Calculated properties

At the MACE-MPA-0 (machine-learned potential) level, PdCuZnAl [P4mm, #99] shows a volume of 13.8 Å³ per atom.
At the AM05 level, Sc$_2$ZnO$_4$ [R3m, #160] (at 4 GPa) shows a volume of 11.9 Å³ per atom.